DFT results

| Crystal | Symmetry | Functional | MCA constant K from self-consistent r2SCAN calculations [MJ/m³] | E_MCA per magnetic atom (self-consistent r2SCAN+SOC) [meV] |
|---|---|---|---|---|
| VPo2 | C2/m | r2SCAN with spin-orbit coupling, self-consistent | 4.77 | 2.539 |